First-principles data

MACE-MPA-0 (machine-learned potential) run on GeSnSTe in P4/mmm finished: volume of the unit cell = 105.4 Å³, number of formula units Z = 1
MS2 run on LaYInAl in F-43m finished: volume of the unit cell (16 atoms) = 426.1 Å³, volume per atom = 26.63 Å³
SevenNet-0 (machine-learned potential) run on PtNiGeSi in Pmm2 finished: volume of the unit cell = 55.75 Å³, number of formula units Z = 1
PET-OMat-S (machine-learned potential) run on Cu9In2Ge in P4/mmm finished: volume of the unit cell = 165.2 Å³, number of formula units Z = 1
PET-MAD-S 1.6 (machine-learned potential) run on LiZnC12 in P6/mmm finished: volume of the unit cell = 174.1 Å³, number of atoms in the cell = 14, volume per atom = 12.44 Å³
r²SCAN+rVV10 run on Cd2PbS3 in P63mc finished: volume of the unit cell (Z = 2) = 334.8 Å³, volume per atom = 27.90 Å³
HSE06 hybrid DFT run on Hg4MgS4Te in Imm2 finished: volume of the unit cell = 538.8 Å³, number of atoms in the cell = 20
DFT (PBE) run on Sn2Si3 in R3m finished: volume of the unit cell (hexagonal axes) = 790.4 Å³, number of formula units Z = 6
PET-OMat-S (machine-learned potential) run on Ag2ZnO2 in P21/c finished: volume of the unit cell (Z = 4) = 300.6 Å³
r2SCAN meta-GGA run on BaCN2 in R-3c finished: volume of the unit cell (hexagonal axes, 72 atoms) = 1444 Å³
PW91 run on AuSn2 in Fm-3m finished: volume of the unit cell = 314.4 Å³, number of formula units Z = 4
DFT (PBE) run on Hf3TiO8 in P4/mmm finished: volume of the unit cell = 127.9 Å³, number of formula units Z = 1, volume per atom = 10.66 Å³